Calculated properties

At the r2SCAN meta-GGA level, orthorhombic Ag2FeBr4 (Cmmm, no. 65) shows a ΔHf of -0.7 eV/atom.
At the r2SCAN meta-GGA level, monoclinic Zr2TiC2 (C2/m, no. 12) shows a K0 of 174 GPa.
According to MACE-MPA-0 (machine-learned potential), orthorhombic SbInO3 (Pnma, no. 62) has a ΔHf of -1.5 eV/atom.
At the HSE06 hybrid DFT level, a (001)-cut slab of LaPdIn2 (about 11 Å thick, with Zn for the outermost In) shows an average DOS within approximately ±0.2 eV of the Fermi level of 0.568 states/eV per atom.